Formula & Symmetry & Method & Result \\
\hline
CaAgCl₃ & P-31m & DFT (PBEsol) & lowest ω_opt(Γ) (< 0 if imaginary) 32.25 cm-1; ⟨ε∞⟩ 3.413; isotropically averaged refractive index n(λ → ∞) 1.847; birefringence (ne − no) -0.071 \\
ordered In₀.₈Al₀.₂As₀.₈Sb₀.₂ & R3m & DFT (PBEsol) & lowest ω_opt(Γ) (< 0 if imaginary) 27.16 cm-1 \\